First-principles data

rhombohedral Ca₄N₂HI in R3̄m was studied in PET-MAD-S 1.6+D3(BJ) (machine-learned potential), where its ΔHf equals -1.2 eV per atom.
B2 NiAl in Pm-3m was studied in PBEsol, where its ΔHf equals -0.7 eV per atom. In the lab, NiAl (Pm-3m) shows a formation enthalpy of -118 kJ/mol (β′, 298 K).
Within r²SCAN, orthorhombic BiNi in Cmcm is found to have a ΔHf of 0.1 eV per atom. In experiments on BiNi (P63/mmc), the formation enthalpy is -1.85 kcal/mol (298 K).
Within rVV10, trigonal RuV₂ in P3̄m1 (remark: doubtful: it includes the strain energy of another functional's geometry) is found to have a ΔHf of -0.3 eV per atom.
rhombohedral RbCsBr₂F₄ in R3̄m was studied in r²SCAN, where its ΔHf equals -1.9 eV per atom.
Within r2SCAN+rVV10, monoclinic PaOBr in C2/m is found to have a ΔHf of -2.7 eV per atom.
orthorhombic PtIrNiCr in Pmmm was studied in HSE06 (remark: doubtful), where its ΔHf equals -0.2 eV per atom.
Within r²SCAN, α-Zn₂BaAs₂ in Pnma is found to have a ΔHf of -0.8 eV per atom.
Within LDA, tetragonal Al₂InNAs₂ in I4̄m2 (remark: doubtful: it includes the strain energy of another functional's geometry) is found to have a ΔHf of -0.4 eV per atom.
RhZnGa in C2/m was studied in r²SCAN, where its ΔHf equals -0.4 eV per atom.
rhombohedral SnHf₂N in R3m was studied in PET-OMat-S (machine-learned potential), where its ΔHf equals -1.1 eV per atom.
Within HSEsol, Sr7Ga16PoTe16Se16 in P2 is found to have a ΔHf of -0.9 eV per atom.
Within r²SCAN, enargite-type Cu₃PS₄ is found to have a ΔHf of -0.4 eV per atom.
tetragonal Pt₅CrAs in P4/mmm was studied in WC (remark: doubtful: it includes the strain energy of another functional's geometry), where its ΔHf equals -0.2 eV per atom.
Within r²SCAN, cubic Ir₃Ge₇ in Im3̄m is found to have a ΔHf of -0.2 eV per atom.
rhombohedral NdBrF₂ in R3̄m was studied in r2SCAN+rVV10, where its ΔHf equals -3.8 eV per atom.
Pr3Si2O7Cl3 in P21 was studied in r²SCAN, where its ΔHf equals -3.2 eV per atom.
Within r²SCAN, triclinic Al₃Ga₄Ag₂ in P1̄ is found to have a ΔHf of 0.1 eV per atom.
Ca2TiGeO6 in P4/mmm was studied in r²SCAN, where its ΔHf equals -2.9 eV per atom.
triclinic C₂₆H₂₀N₂O₈ in P1̄ was studied in r2SCAN+rVV10, where its ΔHf equals -0.3 eV per atom.
Within vdW-DF2, D03 GaFe₃ in Fm3̄m is found to have a ΔHf of 0.0 eV per atom.
orthorhombic CrThB₄ in Pbam was studied in r²SCAN, where its ΔHf equals -0.6 eV per atom.
Within r2SCAN+rVV10, orthorhombic MnYRbTe₃ in Cmcm is found to have a ΔHf of -1.3 eV per atom.
monoclinic WTa₂Te₃S₃ in Cm was studied in r2SCAN+D3(BJ), where its ΔHf equals -0.7 eV per atom.
tetragonal RhCs₃F₇ in P4/mbm was studied in r²SCAN, where its ΔHf equals -2.5 eV per atom.
trigonal Al₃Mo₂ in P3̄m1 (no spin) was studied in r²SCAN, where its ΔHf equals 0.0 eV per atom.
Sn2S3Se in P-3m1 was studied in r²SCAN (remark: doubtful: it includes the strain energy of another functional's geometry), where its ΔHf equals -0.5 eV per atom.
tetragonal InPt₂Mg₃ in P4/mmm was studied in LDA, where its ΔHf equals -0.6 eV per atom.
Within r²SCAN, orthorhombic Ta₂Ca₂O₇ in Cmcm is found to have a ΔHf of -3.3 eV per atom.
orthorhombic SrSeO₄ in Cmcm was studied in r²SCAN, where its ΔHf equals -1.8 eV per atom. When SrSeO4 (P21/c) is measured, the formation enthalpy is -1143 kJ/mol (298 K).
Hf5As4 in I4/m was studied in PBEsol, where its ΔHf equals -0.8 eV per atom.
Within PBEsol, rhombohedral HgMn₃Te₄ in R3m (remark: not the ground state) is found to have a ΔHf of 0.1 eV per atom.